Crystal & Symmetry & Functional & Remark & Result \\
\hline
AgAlTi$_{2}$O$_{6}$ & C2/m & DFT-r2SCAN & - & volume of the unit cell 437.6 Å³; number of formula units Z 4 \\
Ga$_{4}$B$_{3}$N$_{7}$ & R3m & DFT-PBEsol & - & unit cell volume (hexagonal axes) 377.0 Å³; number of formula units Z 3 \\
SnCdTe2 & R3m & PBE+D3(BJ) & - & unit cell volume (hexagonal axes) 413.6 Å³; number of formula units Z 3 \\
CeRhIn5 & P4/mmm & B3LYP & - & unit cell volume (Z = 1) 175.4 Å³ \\
MgNiO$_{2}$ & I4$_{1}$/amd & MACE-MPA-0 (machine-learned potential) & not the ground state & cell volume 153.9 Å³; number of formula units Z 4; volume per atom 9.616 Å³ \\
ScMoSbO$_{6}$ & P-1 & DFT-r2SCAN & - & unit cell volume 232.0 Å³; number of formula units Z 2 \\
HfTa$_{2}$C$_{2}$ & Immm & WC & - & unit cell volume (10 atoms) 135.5 Å³ \\
CoCd$_{15}$Sn$_{16}$As$_{24}$P$_{8}$ & P1 & r²SCAN+rVV10 & - & unit cell volume 1725 Å³; number of formula units Z 1 \\
ZrSn$_{3}$S$_{7}$Se & P3m1 & r²SCAN+rVV10 & - & unit cell volume 280.7 Å³; number of atoms in the cell 12; volume per atom 23.39 Å³ \\
C4H8AgNO4S2 & P21/c & r²SCAN+rVV10 & - & unit-cell volume 804.8 Å³; number of atoms in the cell 80; volume per atom 10.06 Å³ \\
KTP-type TlTiO(PO$_{4}$) & - & DFT-r2SCAN & - & volume of the unit cell (Z = 8) 889.6 Å³ \\
NdScO$_{4}$ & Cm & DFT-PBEsol & - & volume of the conventional unit cell 145.7 Å³; number of formula units Z 2; volume per atom 12.14 Å³ \\
chalcopyrite CdSnAs$_{2}$ & I-42d & PET-OMAD-S (machine-learned potential) & - & cell volume V (Z = 4) 448.0 Å³; volume per atom 28.00 Å³ \\
Fe$_{4}$SnSe$_{3}$S$_{2}$ & P-1 & r²SCAN+rVV10 & - & volume of the unit cell (40 atoms) 870.8 Å³ \\
BiAuS2 & P21/m & r²SCAN+rVV10 & - & conventional cell volume (Z = 2) 225.8 Å³; volume per atom 28.22 Å³ \\
UO & Fm-3m & r²SCAN+D3 & - & unit cell volume 114.5 Å³; number of formula units Z 4 \\
SrCaYInTe$_{4}$ & P2/m & HSEsol & - & unit cell volume (Z = 1) 267.3 Å³ \\
InGaAl2Sb4 & Pm & DFT-PBEsol & - & unit cell volume (8 atoms) 243.2 Å³; volume per atom 30.40 Å³ \\
Th$_{2}$Fe$_{12}$Co$_{3}$Ga$_{2}$ & R-3m & DFT-r2SCAN & - & unit cell volume (hexagonal axes, Z = 3) 808.3 Å³ \\
InTaO & R-3m & DFT-r2SCAN & - & unit cell volume (hexagonal axes) 350.6 Å³; number of formula units Z 6 \\
Ga$_{3}$SbN$_{2}$ & Cmc2$_{1}$ & DFT-HSE06 & - & volume of the unit cell (24 atoms) 373.6 Å³; volume per atom 15.57 Å³ \\
LuAuGe & P6$_{3}$mc & DFT-r2SCAN & - & cell volume V (Z = 2) 119.6 Å³; volume per atom 19.93 Å³ \\
Tm$_{7}$Co$_{5}$In$_{6}$Si$_{3}$ & P-6 & DFT-PBE & - & volume of the conventional unit cell 416.9 Å³; number of formula units Z 1 \\
HfTiMoNi & F-43m & DFT-PBEsol & - & cell volume (16 atoms) 244.9 Å³ \\
Ca$_{2}$La$_{2}$O(BO$_{3}$)$_{2}$F$_{2}$ & P-62m & DFT-r2SCAN & - & cell volume (45 atoms) 577.4 Å³; volume per atom 12.83 Å³ \\
In2Si5N8 & Pmn21 & DFT-r2SCAN & - & unit cell volume (30 atoms) 367.5 Å³ \\
normal spinel Mg$_{2}$TiO$_{4}$ & - & DFT-r2SCAN & - & cell volume (56 atoms) 588.0 Å³ \\
AgZn2AlS4 & I-42m & DFT-HSE06 & - & cell volume V (Z = 2) 330.4 Å³; volume per atom 20.65 Å³ \\
BeCd$_{3}$S$_{2}$Te$_{2}$ & Cm & vdW-DF3-opt1 & - & conventional cell volume 413.2 Å³; number of formula units Z 2; volume per atom 25.82 Å³ \\
LiPuBi & P6$_{3}$/mmc & DFT-r2SCAN & - & conventional cell volume (6 atoms) 151.4 Å³ \\
Fe$_{5}$Si & Cmmm & DFT-PBEsol & doubtful: it relaxed to a cell whose proportions differ from the given one's by over 8% & cell volume (Z = 2) 127.0 Å³ \\
PS$_{2}$ & C2 & HSE06+D3(BJ) & - & unit cell volume 518.1 Å³; number of formula units Z 8 \\